DFT results

Q: What does r2SCAN meta-GGA give for tetragonal PbZn4Se5 [I4/mmm]?
A: The cell volume (20 atoms) is 424.2 Å³.

Q: What does r2SCAN meta-GGA give for monoclinic Zr3AsSe3 [Cm]?
A: The cell volume is 323.4 Å³, the number of formula units Z is 2 and the volume per atom is 23.10 Å³.

Task: estimate the r2SCAN meta-GGA result for cubic HfAu2Zn [Fm-3m].
Answer: cell volume 278.4 Å³ and number of atoms in the cell 16

Task: estimate the DFT (PBEsol) result for trigonal SiGe11 [P3m1].
Answer: cell volume (12 atoms) 273.9 Å³

Task: estimate the HSE06 hybrid DFT result for cubic La3Sc5O12 [Ia-3d].
Answer: cell volume 2270 Å³, number of formula units Z 8 and volume per atom 14.19 Å³

Task: estimate the PET-OMat-S (machine-learned potential) result for tetragonal ScPt5In2 [I4/mmm].
Answer: cell volume 272.9 Å³ and number of formula units Z 2

Task: estimate the HSE06 hybrid DFT result for monoclinic Zr2GaN [Cm].
Answer: cell volume 128.2 Å³ and number of atoms in the cell 8

Q: What does r²SCAN+rVV10 give for tetragonal Ni2Cu3Bi3 [P4/mmm]?
A: The cell volume is 150.9 Å³, the number of atoms in the cell is 8 and the volume per atom is 18.86 Å³.